formula, space group, functional, result
Au2Mn, I4/mmm, r2SCAN+rVV10, cell volume V 98.70 Å³; number of atoms in the cell 6; volume per atom 16.45 Å³
Au5Cu4Ga2, C2/m, PBEsol, volume of the conventional unit cell (22 atoms) 323.2 Å³
Ag2ZnSiO4, Pc, PET-MAD-S 1.6 (machine-learned potential), volume of the unit cell (16 atoms) 207.6 Å³
Cu3In3O8, P21/c, r2SCAN, cell volume V 339.1 Å³; number of formula units Z 2
WTi4C5, R-3m, PBE, "volume of the unit cell (hexagonal axes, 30 atoms) 304.9 Å³"
GeSbP, Pm, r2SCAN+rVV10, volume of the unit cell (6 atoms) 152.7 Å³
CoFe3Mn4V4Ti4, I4mm, SevenNet-0 (machine-learned potential), volume of the unit cell 394.1 Å³; number of formula units Z 2; volume per atom 12.32 Å³
Cd2Ni5VC2, P4/mbm, PBE, volume of the conventional unit cell (Z = 2) 236.0 Å³; volume per atom 11.80 Å³
Al2LaNaAs2, Pm, PBE, volume of the unit cell (6 atoms) 148.6 Å³
SnCs2PoSe2, C2/m, r2SCAN+rVV10, unit-cell volume (24 atoms) 1003 Å³
SrCa3Bi2O2, Fmm2, rev-vdW-DF2, volume of the conventional unit cell 821.1 Å³; number of atoms in the cell 32; volume per atom 25.66 Å³
CoMo, P4/mmm, PBEsol, volume of the unit cell (2 atoms) 25.00 Å³
ordered Mg0.75Cd0.25Se, P-43m, r2SCAN+rVV10, volume of the unit cell 212.5 Å³; number of atoms in the cell 8; volume per atom 26.57 Å³
NbAs, P-6m2, PET-OMat-S (machine-learned potential), conventional cell volume 35.69 Å³; number of formula units Z 1
Sr4GeN4, P21/c, r2SCAN, conventional cell volume 658.8 Å³; number of formula units Z 4
TlOsOCl4, C2/m, r2SCAN+rVV10, unit cell volume (14 atoms) 301.2 Å³
SnCo, Cmcm, r2SCAN, conventional cell volume 133.6 Å³; number of formula units Z 4
AlIn3Sb4, C2/m, SevenNet-l3i5 (machine-learned potential), cell volume V 444.9 Å³; number of formula units Z 2
GaInS3, C2/m, r2SCAN, cell volume V 436.9 Å³; number of atoms in the cell 20
face-centered cubic elemental lithium, -, PET-OMat-S (machine-learned potential), cell volume V (4 atoms) 80.34 Å³
Ga2CaBa2P4, C2/m, r2SCAN, volume of the conventional unit cell (Z = 2) 452.0 Å³; volume per atom 25.11 Å³
MoCrV2, P4/mmm, MACE-MPA-0 (machine-learned potential), conventional cell volume (4 atoms) 54.59 Å³; volume per atom 13.65 Å³
Zr2TiN3, I4/mmm, PBEsol, unit cell volume 133.3 Å³; number of formula units Z 2
Nb2ZrCaO8, C2, PBE, cell volume V (Z = 2) 288.4 Å³